With r2SCAN+U, we obtain for Tl4U3PuO12 (C2/m, no. 12) a largest on-site spin moment (sphere-integrated) of 3.58 Bohr magnetons.
Calculations on rock-salt InTe with DFT-PBEsol (remark: the same as its TO mode, since it is a metal in this method) yield a zone-center LO phonon frequency of 89.7 cm⁻¹.
Calculations on amorphous Zr70Si30 oxide with r2SCAN+rVV10 (remark: a learned potential made the glass; this method failed its lab check; its conductivities tend to be low) yield a κAF(600 K) of 1.03 W/mK.
Calculations on CaPS4 (P-1) with DFT-HSE06 yield a calculated monolayer bandgap Eg of 3.56 eV.
With DFT-r2SCAN, we obtain for Y6Cu5Au (Cmmm) a spectral width of the hyperbolic regime of 0.00 eV and a ⟨ε2^inter⟩ (800–2500 nm) of 31.
Calculations on Ba2CuSn2F14 (C2/c, no. 15) with r2SCAN shifted to the HSE06 gap yield a nb(589 nm) of 1.45, a real part of the refractive index at 589 nm with the electric field 43° off the a axis of 1.46 and a 589 nm refractive index for polarization 44° off the c-axis of 1.47.
With r2SCAN+rVV10, we obtain for C28H28Br2Cd2N4O10 (P-1, no. 2) a modulus of rigidity of 6.1 GPa, a modulus of elasticity of 15.7 GPa, a Poisson ratio of 0.30, a crystallographic density Dx of 2.03 g/cc, a bulk modulus (K) of 9.6 GPa and a universal anisotropic index of 5.4.
With r2SCAN+rVV10, we obtain for non-crystalline Hf-Al-La-Y-O-N (cation ratio Hf:Al:La:Y = 33:24:23:20, N/(N+O) = 0.35) (remark: a learned potential made the glass) a dens. of 6.588 g/cc, a modulus of elasticity of 108.824 GPa, an average cation coordination of 5.538, an average nearest-neighbor bond length of 2.211 Å and an E_form of -2.878 eV atom⁻¹.
Calculations on the (110) surface of K3BP2 (C2/c) (ending in P over K) with r2SCAN+rVV10 yield a filled surface-state level above Ev of 0.12 eV and a direction-averaged surface stress (tensile positive) of -0.1 N/m.
With DFT-r2SCAN, we obtain for Cr2V4S9 (C2/c, no. 15) a ħω_p of 0.60 eV, a Fermi velocity vF (rms) of 0.78 ×10⁵ m/s, a ρλ of 115 ×10⁻¹⁶ Ω m², a minimum plasma energy ħω_p of 0.52 eV, a largest principal plasma frequency of 0.65 eV and a product of bulk resistivity and mean free path (ρ0λ) along the optimal axis of 97.9 ×10⁻¹⁶ Ω m².
With rVV10, we obtain for C2Cl16Si6 (P-1, no. 2) (at 1.5 GPa) an electron band mass of 1.03 m_e.
Calculations on p-type carriers in Ca2BN2Cl (Pnma, no. 62) with HSE06 with spin–orbit coupling yield a Seebeck coefficient (1e+18 cm⁻³ doping, 600 K) of 782 μV K⁻¹, a Seebeck coefficient (1e+19 cm⁻³ doping, 600 K) of 584 μV K⁻¹, a Seebeck coefficient (1e+20 cm⁻³ doping, 600 K) of 386 μV K⁻¹ and a Seebeck coefficient (1e+21 cm⁻³ doping, 600 K) of 190 μV K⁻¹.
With r2SCAN+DMFT at 600 K with a fixed double counting, we obtain for inverse perovskite Ti3InC a magnetic-ion character at the poorer band edge in DMFT, set to 0 if gapless or if a wide band determines the gap of 0.00 %.
Calculations on Pna21 BeSiN2(100) grown on Pnma LaGaO3(110) with r2SCAN+rVV10 yield a work of separation of 2.63 J/m^2, a closest atomic contact across the interface of 1.64 Å and a dipole potential step across the interface of 2.12 eV.
Calculations on La4Zn3Al (R-3m, no. 166) with DFT-r2SCAN yield a total magnetic moment per atom of 0.00 μ_B/atom.
With DFT-PBEsol, we obtain for In4Ga3As7 (R3m, no. 160) a lowest ω_opt(Γ) (< 0 if imaginary) of 26.25 cm⁻¹, a mean κ_lat (T = 300 K) of 12.24 W/mK, a basal-plane (⊥ c) lattice thermal conductivity at T = 300 K of 13.19 W/mK, a c-axis phonon thermal conductivity κph at T = 300 K of 10.33 W/mK and an average κL at 300 K (isotopically pure) of 12.29 W/mK.
With DFT-r2SCAN, we obtain for MgNb3Fe8 (R3m) a shortest Fe–Fe distance of 2.42 Å, a shortest Nb–Fe distance of 2.84 Å and a shortest Mg–Fe distance of 2.85 Å.
With r2SCAN+U, we obtain for FePdF6 (R-3, no. 148) a formation energy relative to the convex hull of 45 meV/atom and a crystallographic density Dx of 4.55 g/cc.
Calculations on ZrCoRuSi2 (I-4m2) with DFT-r2SCAN (remark: metallic, and in good metals electrons carry most of the heat) yield an electronic contribution to the thermal conductivity at 300 K (Wiedemann–Franz law) of 42 W/mK, a Pugh's ductility index (B/G) of 1.91, a longitudinal sound velocity vL of 6.92 km/s, a transverse acoustic velocity of 3.84 km/s, an average sound velocity of 4.28 km/s, a Debye characteristic temperature of 523 K and a minimum lattice contribution to the thermal conductivity of 1.4 W/mK.
With DFT-r2SCAN, we obtain for Sc2PtSn (P4/mmm, no. 123) a n(Sn 5p) per atom summed over filled states of 3.1 and a band center ε_5p − EF of occupied Sn states of -3.15 eV.
Calculations on Cs3Rb3MgF8 (R-3m, no. 166) with DFT-r2SCAN yield an ab-plane effective electron mass of 0.63 m_e and a c-axis electron effective mass of 0.80 m_e.
Calculations on LaMg2TaN4 (Pmn21) with DFT-r2SCAN (remark: signs depend on the cell's orientation) yield a piezoelectric coefficient d15 of 1.8 pC/N, a piezoelectric coefficient d24 of 13.6 pC/N, a piezoelectric coefficient d31 of 6.5 pC/N, a piezoelectric coefficient d32 of 5.7 pC/N and a piezoelectric coefficient d33 of -13.0 pC/N.
Calculations on Se-site S in RhSbSe (P213, no. 198) (growth conditions most conducive to defect formation) with r2SCAN with HSE06 band edges yield a formation energy with the Fermi level at midgap of 0.12 eV.
With SevenNet-l3i5 (machine-learned potential), we obtain for KGaSnSeS3 (P1) (on the lattice of KGaGeSeS3) a lowest ω_opt(Γ) (< 0 if imaginary) of 52.36 cm⁻¹.
With r2SCAN+rVV10, we obtain for F-43m ZnSe(110) grown on C2/m Gd3BiO3(100) a work of separation of 1.11 J/m^2, a closest atomic contact across the interface of 2.00 Å and a dipole potential step across the interface of 1.21 eV.
Calculations on Y5InSn2 (I4/mcm, no. 140) with DFT-r2SCAN yield a maximum ρλ over the transport axes of 57.2 ×10⁻¹⁶ Ω m².
Calculations on CaCe2S2F4 (I4/mmm) with DFT-r2SCAN yield a NV (300 K) of 1.3e+20 cm⁻³, an energy separation to the next valence band of the same spin of 0.01 eV and an absolute VBM↑–VBM↓ separation of 1.70 eV.
With HLE17, we obtain for TiWPtAl3 (Amm2) (-1% uniaxial strain along [010]) a mean density of states in a window of roughly ±0.2 eV centred on EF of 0.377 states/eV per atom.
With DFT-r2SCAN, we obtain for SbAs (Pnma) a modulus of rigidity of 15 GPa and a modulus of elasticity of 38 GPa.
Calculations on La8PtGe5 (I-4, no. 82) with DFT-r2SCAN (remark: metallic, and in good metals electrons carry most of the heat) yield a Pugh's ductility index (B/G) of 2.08, a longitudinal sound velocity vL of 3.56 km/s, a transverse acoustic velocity of 1.93 km/s, an average sound velocity of 2.15 km/s, a Debye characteristic temperature of 208 K and a minimum lattice contribution to the thermal conductivity of 0.43 W/mK.
With DFT-r2SCAN, we obtain for SrMgSi2P4 (I-4, no. 82) an ab-plane effective electron mass of 0.31 m_e and a c-axis electron effective mass of 1.5 m_e.
Calculations on In substituting for Au (site 2 of 3) in V2Au3 (P4/nmm) (1 in 24) with MACE-MPA-0 (machine-learned potential) (remark: not the ground state) yield an energy of substitution of 0.43 eV.